Simulation summary

formula  space group  case  method  remark  result
wurtzite AlN  P63mc  Ti on Al's site  HSE06  shallow levels aren't counted  max. stable charge state 1 e; lowest stable q -1 e
Ho-Ag-Sn compound HoAgSn  P6$_{3}$mc, No. 186  -  r2SCAN + SOC  The undoped crystal's own electrons and holes change the coefficient by 10 μV/K or more up to 10²⁰ per cm³ at 300 K, up to 10²⁰ at 600 K and up to 10²¹ at 900 K, and the second set's often at heavier doping and lower temperature too. Those values, of which some even have their sign reversed, hang on the overlap, and on giving electrons and holes the same relaxation time. r2SCAN can close a real gap. In the DFT code and without spin-orbit coupling, HSE06 gives these bands no gap  thermopower of the undoped material at 300 K assuming DOS-proportional scattering 7 μV K⁻¹; thermopower of the undoped material at 600 K assuming DOS-proportional scattering 15 μV K⁻¹; thermopower of the undoped material at 900 K assuming DOS-proportional scattering 17 μV K⁻¹
SrCaOsH$_{6}$ (strontium calcium osmium hydride)  F$\bar{4}$3m, No. 216  -  PBEsol  without LO-TO splitting  maximum zone-center phonon frequency (no LO-TO splitting) 1915 cm^-1
AlB3C3  Pnma  -  r²SCAN  -  mass density 2.55 g/cm^3; crystal binding energy relative to isolated atoms 6.50 eV atom⁻¹
Ag$_{2}$SnTeSe$_{2}$  Cmc2$_{1}$, No. 36  (110) face, top layer AgSnTeSe, then Ag  r2SCAN+rVV10  -  displacement of surface tin atoms away from the middle of the slab -0.66 Å; displacement of surface tellurium atoms away from the middle of the slab 0.41 Å; displacement of surface silver atoms away from the middle of the slab -0.77 Å; displacement of surface selenium atoms away from the middle of the slab -0.06 Å
Cu$_{3}$Sn (100) [Pmmn]/K$_{2}$Se (111) [Fm$\bar{3}$m] interface  -  -  r2SCAN+rVV10  this method failed a lab check: work of separation  W$_{sep}$ 0.427 J/m²
NiCrO$_{3}$(SeO$_{4}$)  P2$_{1}$, No. 4  -  r2SCAN+U  -  maximum local magnetic moment 1.70 μ_B; saturation magnetization 0.00 T; min(E$_{non}$-FM) − E$_{FM}$ -5 meV per magnetic atom
RhGeSbO$_{6}$  P$\bar{3}$1c, No. 163  -  r²SCAN  -  bulk modulus B 215 GPa